compound  space group  method  result  experimental value
Ti3AlC4  Pm-3m  DFT-r2SCAN  mean linear thermal expansion (1000 K) 9.7 ppm/K; mean linear thermal expansion (1300 K) 9.8 ppm/K  -
cubic Ti3InN  Pm-3m  DFT-r2SCAN  mean linear thermal expansion (1000 K) 5.8 ppm/K; mean linear thermal expansion (1300 K) 5.6 ppm/K  -
orthorhombic ZrRhP  Pnma  DFT-r2SCAN  mean linear thermal expansion (100 K) 5.0 ppm/K; mean linear thermal expansion (200 K) 7.8 ppm/K; mean linear thermal expansion (300 K) 8.6 ppm/K; mean linear thermal expansion (400 K) 9.0 ppm/K; mean linear thermal expansion (500 K) 9.2 ppm/K; mean linear thermal expansion (700 K) 9.3 ppm/K  -
aurostibite (AuSb2)  -  DFT-r2SCAN  mean linear thermal expansion (1000 K) 11.2 ppm/K; mean linear thermal expansion (1300 K) 11.3 ppm/K  -
tetragonal ordered AlSb0.5As0.5  I-42d  r2SCAN+rVV10  mean linear thermal expansion (1000 K) 5.5 ppm/K; mean linear thermal expansion (1300 K) 5.5 ppm/K  -
Th3P4-type La3Te4  -  r2SCAN+rVV10  mean linear thermal expansion (100 K) 13.8 ppm/K; mean linear thermal expansion (200 K) 15.5 ppm/K; mean linear thermal expansion (300 K) 15.9 ppm/K; mean linear thermal expansion (400 K) 16.1 ppm/K; mean linear thermal expansion (500 K) 16.2 ppm/K; mean linear thermal expansion (700 K) 16.4 ppm/K  -
wurtzite ZnTe  P63mc  r2SCAN+rVV10  mean linear thermal expansion (100 K) 4.9 ppm/K; mean linear thermal expansion (200 K) 7.5 ppm/K; mean linear thermal expansion (300 K) 8.2 ppm/K; mean linear thermal expansion (400 K) 8.4 ppm/K; mean linear thermal expansion (500 K) 8.5 ppm/K; mean linear thermal expansion (700 K) 8.6 ppm/K  ZnTe (cubic, F-43m): linear thermal expansion coefficient = 8.4 10⁻⁶/K (single crystal)
B2 VRu  Pm-3m  DFT-r2SCAN  mean linear thermal expansion (1000 K) 8.2 ppm/K; mean linear thermal expansion (1300 K) 8.2 ppm/K  -